First-principles data

According to r2SCAN meta-GGA, hexagonal Hf₆In₂Al (No. 189) has a width of hyperbolic range of 0.00 eV and a mean interband ε2 from 800 to 2500 nm of 29.
According to r²SCAN+rVV10, orthorhombic Rb₂MnCrS₄ (No. 70) has a highest phonon frequency of 462 cm-1, a highest longitudinal phonon frequency at gamma of 462 cm-1, a mean phonon frequency of 185 cm-1, a Debye temperature of the mean phonon frequency of 355 K, a widest phonon gap of 57 cm-1 and a zero point energy of 34.4 meV/atom.
At the r²SCAN with spin–orbit coupling level, tetragonal Hf₂TiFe₃ (No. 123) shows an orbital moments (spins along c, Ti) of -0.005 μB.
At the r²SCAN+rVV10 level, Si-La-Hf-O glass (cation ratio Si:La:Hf = 37:36:27) (remark: a learned potential made the glass) shows an electronic dielectric constant of 3.49 and a static dielectric constant of 14.7.
According to r²SCAN with spin–orbit coupling, tetragonal Mn₂Ni₉Zn (No. 123) has a spin magnetisation of 1.06 T.
At the r²SCAN shifted to the HSE06 gap with spin–orbit coupling level, monoclinic Li₂GeAt₄ (No. 12) shows a refractive index at 589 nm (at 24° from a) of 3.45, a refractive index at 589 nm (at 52° from c) of 3.56 and a refractive index at 589 nm (along b) of 3.87.
At the r2SCAN meta-GGA level, hexagonal Sr₂Ga₃Si (No. 187) shows a states at the Fermi level of 0.36 per eV per atom.
According to r2SCAN meta-GGA, orthorhombic Pd₄Pt₂Ge₃ (No. 38) has a volume of 15.2 Å³ per atom.
According to r²SCAN+rVV10, monoclinic K₂ScPuS₄ (No. 10) has a sizes of spin moments (with spin-orbit coupling, Pu) of 4.51 μB.
At the r²SCAN+U level, tetragonal Ba₃VO₅ (No. 140) shows a Curie Weiss temperature of -1.2 K.
According to r²SCAN+rVV10, t-ZrO₂(001) on top of silica(110) (I4̄2d) has a shortest distance across of 1.64 Å and an interface dipole of -1.08 eV.
According to r²SCAN+rVV10, NiS6F2 (C2/m) (at 300 K) has a median free path (heat carriers) of 7.0 nm, a median speed (heat carriers) of 2.5 km/s and a median lifetime (heat carriers) of 2.2 ps.
At the r²SCAN with spin–orbit coupling level, electrons in Rb2H7P3O9 (P-1) shows a Seebeck coefficient at 900 K (doping 1e+18 per cm³) of -704 μV/K, a Seebeck coefficient at 900 K (doping 1e+19 per cm³) of -506 μV/K, a Seebeck coefficient at 900 K (doping 1e+20 per cm³) of -308 μV/K and a Seebeck coefficient at 900 K (doping 1e+21 per cm³) of -110 μV/K.
According to r2SCAN meta-GGA, tetragonal Zr₃SiO₈ (No. 121) has a density of 5.53 g/cm³, an energy above competing phases of 47 meV/atom and a cohesive energy of 7.24 eV/atom.
According to r2SCAN meta-GGA, orthorhombic In₂O₃(211) (No. 60) has a surface energy of 1.41 J/m².
According to r²SCAN+rVV10, tetragonal Ag₂MnSiSe₄ (No. 121) has an energy above hull of 43 meV/atom, a cohesive energy of 3.62 eV/atom and a density of 5.22 g/cm³.